Computed values

According to G0W0@r2SCAN, RuW2Te4 in P-1 (start: r²SCAN, carriers: electrons) has a minimum eigenvalue of the G0W0 electron effective mass tensor of 0.56 mₑ, a m_e* (G0W0, heaviest direction) of 2.91 mₑ, an assured G0W0 electron DOS effective mass of 1.47 mₑ, a G₀W₀ conduction-band complexity factor of 2.2 and an assured electron complexity factor (G0W0) of 2.2.